First-principles data

[r2SCAN+rVV10] I-42d ZnGeAs2(101)/I-42d AgInS2(101) stack, coincidence cell 2: work of separation (WoS) = 0.75 J/m2, shortest interfacial contact distance = 2.34 Å
[r2SCAN+rVV10] Fm-3m Ag(110) on Fm-3m Rb2O(110), fit 3 (remark: this method failed a lab check: work of separation): work of interfacial separation = 0.880 J/m2
[r2SCAN+rVV10] P-6m2 WC(10-10)/P63/mmc MnAs(10-10) stack, coincidence cell 2: work of interfacial separation = 2.14 J/m2, shortest interfacial contact distance = 1.92 Å, contact potential difference V_CPD = 0.636 eV
[r2SCAN+rVV10] Pm-3m ScAl3(111) on Fm-3m BaTe(100) (remark: this method failed a lab check: work of separation): work of interfacial separation = 0.787 J/m2
[r2SCAN+rVV10] P63mc InN(0001)A/P63/mmc Zr2N2S(0001) stack: work of interfacial separation = 1.64 J/m2, shortest interfacial contact distance = 2.17 Å
[r2SCAN+rVV10] Pm-3m CsHgF3(100) on Fd-3m Si(111): work of interfacial separation = 3.08 J/m2, shortest interfacial contact distance = 1.62 Å
[r2SCAN+rVV10] Pnma NiSi(111) on Pmmn CuTe(001): work of interfacial separation = 1.20 J/m2, shortest interfacial contact distance = 2.46 Å, contact potential difference V_CPD = -0.18 eV
[r2SCAN+rVV10] Pnma GeSe(100)/P21/m Bi2In4S9(001) stack, coincidence cell 2: work of interfacial separation = 0.426 J/m2, shortest interfacial contact distance = 2.66 Å, interface dipole barrier = 0.0483 eV